r2SCAN+rVV10 run on PtTe2 on HfSSe (remark: unreliable, as it has next to no gap) finished: Eb = 14.45 meV/Å², vertical distance between the layers = 3.584 Å, interfacial dipole = -0.263 eV
r2SCAN+rVV10 run on monolayer HgI2 stacked on monolayer PbBi2Te4 finished: Eb = 10.1 meV/Å², vertical distance between the layers = 3.65 Å, interfacial dipole = 0.00420 eV
r2SCAN+rVV10 run on monolayer BN stacked on monolayer In2Se3-down finished: Eb = 13.8 meV/Å², vertical distance between the layers = 3.55 Å, interfacial dipole = -0.109 eV
r2SCAN+rVV10 run on monolayer WS2 stacked on monolayer In2Se3-up finished: Eb = 15.5 meV/Å², vertical distance between the layers = 3.41 Å, interfacial dipole = -0.146 eV
r2SCAN+rVV10 run on ZrSeS on HfS2 finished: Eb = 13.6 meV/Å², vertical distance between the layers = 3.33 Å, interfacial dipole = 0.00675 eV
r2SCAN+rVV10 run on Ca(OH)2 on SnS finished: Eb = 14.0 meV/Å², vertical distance between the layers = 2.39 Å, interfacial dipole = -0.297 eV